First-principles data

Li₄Ni₃AlO₈ in R-3m by PBE+U => unit cell volume (hexagonal axes, 48 atoms) 412.3 Å³, volume per atom 8.590 Å³
delafossite PtCoO₂ by BEEF-vdW => unit cell volume (hexagonal axes, Z = 3) 129.1 Å³
IrSiO₄ in P2₁ by r2SCAN => unit cell volume 674.4 Å³, number of formula units Z 10, volume per atom 11.24 Å³
Heusler Ni₂MnSn in Fm-3m by PBEsol => unit cell volume 211.8 Å³, number of atoms in the cell 16, volume per atom 13.24 Å³
ordered GaP₀.₂₅As₀.₇₅ in Amm2 by PBE => unit cell volume (16 atoms) 367.6 Å³
Au in Im-3m by PET-MAD-S 1.6 (machine-learned potential) => unit cell volume (2 atoms) 35.64 Å³
La2NiWO6 in P21/c by r2SCAN => volume of the unit cell (20 atoms) 252.6 Å³
TiNiIr₂ in P4/mmm by r2SCAN => cell volume 53.48 Å³, number of atoms in the cell 4, volume per atom 13.37 Å³
FeSbTe in P2₁/c by r2SCAN => cell volume (12 atoms) 256.2 Å³
K2MgH4 in Pnma by HSEsol => conventional cell volume (Z = 4) 498.4 Å³
C14H16O8S in P21 by r2SCAN+rVV10 => cell volume V (Z = 2) 724.6 Å³
ordered ZrS₀.₅Se₀.₇₅Te₀.₇₅ in P3m1 by rVV10 => cell volume (12 atoms) 326.8 Å³, volume per atom 27.24 Å³
CaCu5-type LaCo₅ by PBEsol => unit cell volume 83.04 Å³, number of atoms in the cell 6
lithium niobate-type MgTiO₃ by MACE-MPA-0 (machine-learned potential) => unit cell volume (hexagonal axes) 317.9 Å³, number of formula units Z 6
Fr₂AgInCl₆ in Fm-3m by r2SCAN+D3(BJ) => unit-cell volume (Z = 4) 1161 Å³
brucite Mg(OH)₂ in P-3m1 by r2SCAN => unit cell volume 40.05 Å³, number of atoms in the cell 5
Cr3Al2B2 in Cmmm by PET-OMat-S (machine-learned potential) (remark: not the ground state) => unit cell volume 150.5 Å³, number of atoms in the cell 14
Sc₃Ir₂Ge₃ in Cmcm by r2SCAN => unit cell volume (Z = 4) 567.4 Å³
4H-Ge by PBE => unit cell volume 191.6 Å³, number of atoms in the cell 8, volume per atom 23.95 Å³
ordered Hf₀.₅Zr₁.₅N₂Se in Cm by HSE06 => volume of the conventional unit cell 302.2 Å³, number of atoms in the cell 20, volume per atom 15.11 Å³
MgNiO₂ in P4/nmm by r2SCAN+U => volume of the unit cell (8 atoms) 73.68 Å³
NaAlGe₃ in Pnma by HSE06+D3 => conventional cell volume (20 atoms) 408.0 Å³
LaPbTe₂ in P4/mmm by PBEsol => unit cell volume (Z = 1) 133.9 Å³
Tl₅Si₂ in P2₁/c by r2SCAN => cell volume V (Z = 8) 1530 Å³